{"formula": "MgCu2SnSe4", "sg": "P-42m", "xc": "r2SCAN", "unit cell volume [Å³]": 191.8, "number of formula units Z": 1}
{"formula": "Ca2CoPdO5", "sg": "Cmc21", "xc": "r2SCAN+U", "unit cell volume [Å³]": 417.6, "number of formula units Z": 4, "volume per atom [Å³]": 11.60}
{"formula": "hexagonal V4AuAlGe2", "sg": "P-6m2", "xc": "HSE06", "cell volume V (8 atoms) [Å³]": 115.2, "volume per atom [Å³]": 14.41}
{"formula": "monoclinic Cs3Fe2W9O30", "sg": "Cm", "xc": "r2SCAN+U", "conventional cell volume (88 atoms) [Å³]": 1345, "volume per atom [Å³]": 15.28}
{"formula": "monoclinic WMo2S3Se3", "sg": "Cm", "xc": "GFN1-xTB (tight binding)", "remark": "doubtful: it relaxed to a cell whose proportions differ from the given one's by over 8%", "unit-cell volume [Å³]": 330.9, "number of formula units Z": 2}
{"formula": "triclinic C18H10F2N2Se4", "sg": "P-1", "xc": "rVV10", "cell volume V (Z = 1) [Å³]": 410.8, "volume per atom [Å³]": 11.41}
{"formula": "tetragonal Ba2SrSn3O9", "sg": "P4/mmm", "xc": "PET-MAD-S 1.6+D3(BJ) (machine-learned potential)", "unit cell volume [Å³]": 206.0, "number of formula units Z": 1}
{"formula": "LiCl", "sg": "P63mc", "xc": "MACE-MPA-0 (machine-learned potential)", "volume of the conventional unit cell [Å³]": 86.18, "number of formula units Z": 2}
{"formula": "orthorhombic CdFeO3", "sg": "Pnma", "xc": "r2SCAN+U", "conventional cell volume [Å³]": 212.2, "number of atoms in the cell": 20, "volume per atom [Å³]": 10.61}
{"formula": "rhombohedral Fe3GaN", "sg": "R-3m", "xc": "r2SCAN", "conventional cell volume (hexagonal axes) [Å³]": 167.1, "number of formula units Z": 3}
{"formula": "orthorhombic U", "xc": "MACE-MPA-0 (machine-learned potential)", "unit-cell volume (4 atoms) [Å³]": 78.21}
{"formula": "orthorhombic ordered Sn0.75Si0.25O2", "sg": "Pmm2", "xc": "MACE-MPA-0 (machine-learned potential)", "unit cell volume (24 atoms) [Å³]": 274.2, "volume per atom [Å³]": 11.43}
{"formula": "monoclinic LiPbB5O10", "sg": "P2_1/c", "xc": "r2SCAN", "unit cell volume [Å³]": 611.3, "number of atoms in the cell": 68}
{"formula": "orthorhombic BaZn2BiSb", "sg": "Pnma", "xc": "r2SCAN+D3", "unit cell volume (20 atoms) [Å³]": 563.2, "volume per atom [Å³]": 28.16}
{"formula": "cubic PbTe2", "sg": "Pa-3", "xc": "PBEsol", "volume of the conventional unit cell [Å³]": 442.4, "number of atoms in the cell": 12}
{"formula": "NdFe2Si2", "sg": "I4/mmm", "xc": "r2SCAN", "volume of the unit cell [Å³]": 164.9, "number of atoms in the cell": 10}
{"formula": "PtAu3", "sg": "Pmmm", "xc": "HISS", "unit-cell volume [Å³]": 67.30, "number of atoms in the cell": 4, "volume per atom [Å³]": 16.83}
{"formula": "Cd2AsBr", "sg": "I-42d", "xc": "r2SCAN+rVV10", "volume of the conventional unit cell [Å³]": 489.4, "number of atoms in the cell": 16}
{"formula": "tetragonal CoZrP2", "sg": "P4/nmm", "xc": "PBE", "cell volume (8 atoms) [Å³]": 115.3}
{"formula": "tetragonal Ba4AgBiTe2", "sg": "I4/mmm", "xc": "r2SCAN+rVV10", "volume of the unit cell [Å³]": 694.2, "number of atoms in the cell": 16}
{"formula": "trigonal In2AlP3", "sg": "P3m1", "xc": "PBE", "volume of the unit cell (6 atoms) [Å³]": 146.4}
{"formula": "rhombohedral ordered CdS0.25Se0.5Te0.25", "sg": "R3m", "xc": "r2SCAN+SOC", "unit cell volume (hexagonal axes, 24 atoms) [Å³]": 706.1}
{"formula": "monoclinic CsRb2Cr3Se6", "sg": "Cm", "xc": "PET-OMat-S (machine-learned potential)", "unit cell volume (24 atoms) [Å³]": 621.0}
{"formula": "triclinic Ba2V2O7", "sg": "P-1", "xc": "r2SCANh", "unit cell volume [Å³]": 718.5, "number of atoms in the cell": 44}
{"formula": "orthorhombic Fe4Co6MnNi5", "sg": "Fmmm", "xc": "LDA", "remark": "doubtful", "cell volume [Å³]": 648.8, "number of atoms in the cell": 64}
{"formula": "tetragonal Ti2NbAl5", "sg": "I4/mmm", "xc": "PBEsol", "conventional cell volume (Z = 2) [Å³]": 250.9}
{"formula": "orthorhombic WCo2Rh", "sg": "Cmcm", "xc": "r2SCAN", "unit-cell volume [Å³]": 199.7, "number of atoms in the cell": 16}
{"formula": "cubic Y2NiZn", "sg": "Fm-3m", "xc": "r2SCAN", "unit cell volume (16 atoms) [Å³]": 332.4, "volume per atom [Å³]": 20.77}
{"formula": "NbPt2", "sg": "I4/mmm", "xc": "BLYP", "volume of the conventional unit cell [Å³]": 104.4, "number of formula units Z": 2}
{"formula": "hexagonal LiSnP", "sg": "P6_3mc", "xc": "r2SCAN", "cell volume V [Å³]": 135.4, "number of atoms in the cell": 6, "volume per atom [Å³]": 22.57}
{"formula": "monoclinic ZnWS4", "sg": "C2/c", "xc": "r2SCAN+rVV10", "conventional cell volume [Å³]": 520.1, "number of formula units Z": 4}
{"formula": "orthorhombic NdIr2Cd", "sg": "Pmma", "xc": "PBEsol", "volume of the unit cell (8 atoms) [Å³]": 162.6}